Cs2RuBr5Cl (I4mm, tetragonal) was studied in r2SCAN+rVV10, where its 3p-projected electron count per Cl site in the occupied bands equals 5.4 and its occupied Cl 3p band center relative to the valence band maximum equals -3.01 eV.

BaCuBS3 (C2/m) was studied in DFT-r2SCAN, where its formation energy equals -1.12 eV/atom.

Within DFT-HSE06, Mn2PtGe (P4/mmm, tetragonal) (-2.4% uniaxial strain along [100]) is found to have a lowest ω_opt(Γ) (< 0 if imaginary) of 85.97 1/cm.

Within r2SCAN+rVV10, Cs2CuAl4Si2 (I4/mmm) is found to have a formation energy of -0.15 eV/atom.